First-principles data

## In₄Ga (space group No. 2)
r²SCAN results
cohesive energy of the solid: 2.45 eV per atom
D(EF): 0.43 per eV per atom
unenhanced Sommerfeld coefficient γ: 5.05 mJ/(mol K²)
density: 7.09 g cm⁻³

## LaBiSe (space group No. 139)
r²SCAN+rVV10 results
cohesive energy of the solid: 4.82 eV per atom
D(EF): 0.09 per eV per atom
unenhanced Sommerfeld coefficient γ: 0.60 mJ/(mol K²)
density: 8.05 g cm⁻³
SOC-corrected formation energy: -1.656 eV per atom

## CeNi₂As₂ (space group No. 129)
r²SCAN results
cohesive energy of the solid: 4.71 eV per atom
D(EF): 0.63 per eV per atom
unenhanced Sommerfeld coefficient γ: 7.40 mJ/(mol K²)
density: 8.17 g cm⁻³

## MgIrGa (space group No. 187)
r²SCAN results
cohesive energy of the solid: 4.38 eV per atom
D(EF): 0.29 per eV per atom
unenhanced Sommerfeld coefficient γ: 2.04 mJ/(mol K²)
density: 9.99 g cm⁻³
SOC-corrected formation energy: -0.469 eV per atom